First-principles data

According to r²SCAN, YScIr2Ge4 [Immm, orthorhombic] has a bulk modulus of 138 GPa.